DFT results

crystal; space group; functional; remark; result
amorphous Fe77B16Si7; -; r2SCAN meta-GGA; a learned potential made the glass; "phonon entropy S_ph (T = 300 K) 3.02 k_B per atom; E_ZPE 48.2 meV/atom"
Bi2MnNiO6; C2/c, no. 15; r²SCAN+U; -; "heat capacity C_v at 50 K 40 J/(mol K); heat capacity C_v at 100 K 89 J/(mol K); heat capacity C_v at 200 K 163 J/(mol K); heat capacity C_v at 298 K 201 J/(mol K); heat capacity C_v at 600 K 235 J/(mol K); heat capacity C_v at 1000 K 244 J/(mol K)"
LaO6Rh2Sr; Imm2, no. 44; r2SCAN meta-GGA; -; "formation energy relative to the convex hull 15 meV/atom; cohesive energy (E_coh) 5.47 eV atom⁻¹; density of states at the Fermi level 0.39 per eV per atom; band value of the electronic specific heat coefficient 9.3 mJ/(mol K²); ρ_calc 7.14 g/cc"
Y2Ir2Ga; C2/c; r2SCAN meta-GGA; -; "formation energy relative to the convex hull 0.0 meV/atom; cohesive energy (E_coh) 6.01 eV atom⁻¹; density of states at the Fermi level 0.64 per eV per atom; band value of the electronic specific heat coefficient 7.50 mJ/(mol K²); ρ_calc 10.36 g/cc; formation energy with SOC -0.933 eV atom⁻¹"
Br7Cu2K2; C2/m, no. 12; r²SCAN+rVV10; -; "formation energy relative to the convex hull 74 meV/atom; cohesive energy (E_coh) 2.75 eV atom⁻¹; density of states at the Fermi level 0.41 per eV per atom; band value of the electronic specific heat coefficient 10.6 mJ/(mol K²); ρ_calc 4.18 g/cc"
Rh5Sn3; Pbam; r2SCAN meta-GGA; -; "formation energy relative to the convex hull 4 meV/atom; cohesive energy (E_coh) 5.02 eV atom⁻¹; density of states at the Fermi level 0.69 per eV per atom; band value of the electronic specific heat coefficient 13.04 mJ/(mol K²); ρ_calc 11.31 g/cc; formation energy with SOC -0.393 eV atom⁻¹"
NiSi3Y2; Fmmm, no. 69; r2SCAN meta-GGA; -; "formation energy relative to the convex hull 0.0 meV/atom; cohesive energy (E_coh) 5.39 eV atom⁻¹; density of states at the Fermi level 0.43 per eV per atom; band value of the electronic specific heat coefficient 6.06 mJ/(mol K²); ρ_calc 4.81 g/cc"
NbCoAu; Cmcm; r2SCAN meta-GGA; -; "formation energy relative to the convex hull 53 meV/atom; cohesive energy (E_coh) 4.93 eV atom⁻¹; density of states at the Fermi level 0.53 per eV per atom; band value of the electronic specific heat coefficient 3.78 mJ/(mol K²); ρ_calc 12.55 g/cc; formation energy with SOC -0.089 eV atom⁻¹"